Computed values

DFT (r2SCAN) gives Ca3WO5Cl2 in Pnma a volume of 16.7 Å³/atom.
r²SCAN+rVV10 gives CaPb2O2Br2 in C2/m an elastic constant (C44) of 19.9 GPa, an elastic constant (C55) of 6.5 GPa, an elastic constant (C66) of 19.7 GPa, an elastic constant (C15) of -1.9 GPa, an elastic constant (C25) of -2.7 GPa and an elastic constant (C35) of -6.2 GPa.
DFT (r2SCAN) predicts that orthorhombic YSn₃ in Amm2, orthorhombic has a states at Fermi level with spin-orbit coupling of 0.46 per eV per atom.
DFT (r2SCAN) predicts that monoclinic PdBiAs₂ in C2/m, monoclinic has a shear modulus of 35.6 GPa, a Young's modulus of 92.6 GPa, a Poisson ratio of 0.30, a density of 8.70 g/cm³, a hydrostatic bulk modulus of 73.5 GPa and a universal anisotropy index of 2.1.
r²SCAN+rVV10 gives a copper aluminum disulfide (110)/beryllium selenide (110) junction a valence offset (film less substrate) of 0.54 eV.
DFT (r2SCAN) predicts that tetragonal LaRhAl₅ in P4/mmm, tetragonal has a mean Bader charge (La) of 0.95 e, a mean Bader charge (Rh) of -4.18 e and a mean Bader charge (Al) of 0.65 e.
r²SCAN+U gives cubic CaCu₃O₄ in Pm3̄n, cubic a strength of the strongest infrared line of 1868 km/mol per formula unit, a strength per volume of all the infrared lines of 44.63 km/mol per Å³, a share of the strongest infrared line in the strength of all of 49 % and a highest vibration at Γ, without the longitudinal shift of 567 cm⁻¹.
r²SCAN + spin-orbit coupling gives orthorhombic Ra₂In₂O₅ in Ima2, orthorhombic a valence spin splitting of 0.00 meV and a conduction spin splitting of 0.00 meV.
r²SCAN+rVV10 gives monoclinic Tl₃MnPa₂S₆ in C2/m, monoclinic an electrons per atom (filled shells, Pa 5f) of 1.8, a band centre from the valence band top (filled shells, Pa 5f) of -1.33 eV, an electrons per atom (filled shells, S 3p) of 4.5 and a band centre from the valence band top (filled shells, S 3p) of -3.95 eV.
r²SCAN+U gives cubic Ca₆PuO₈ in Fm3̄m, cubic a nearest neighbours (Pu–O) of 2.21 Å and a nearest neighbours (Ca–O) of 2.41 Å.
DFT (PBEsol) predicts that tetragonal Mo₂Ag₂Cu in I4mm, tetragonal has a lowest optical phonon at the zone centre (negative if imaginary) of 82.00 cm⁻¹.
HSE06 + spin-orbit coupling gives the Al₀.₇₅In₀.₂₅As/aluminum arsenide heterojunction, strained to Al₀.₇₅Ga₀.₂₅As (110) an electron barrier from the first layer into the second of -0.003 eV, a hole barrier from the first layer into the second of 0.297 eV, a calculated first layer's gap of 1.695 eV and a calculated second layer's gap of 1.989 eV.